[r2SCAN+U+rVV10] TiBrCl (space group Pmn2_1): computed bandgap energy = 2.11 eV
[r2SCAN+U+rVV10] VPuKBr6 (space group P-31c): μ0M = 0.31 T
[r2SCAN+rVV10 shifted to the HSE06 gap] C6H16Cl2GeP2 (space group C2/c): RI (long-wavelength limit) = 1.83, electronic part of the relative permittivity (εel) = 3.36, refractive index at 589 nm = 1.88, long-wavelength refractive-index anisotropy = 0.076, 589 nm birefringence = 0.088, Abbe number = 27
[DFT-r2SCAN] MnCaO2 (space group P4/mmm) (remark: not the ground state): magnetic moment per atom = 0.91 Bohr magnetons per atom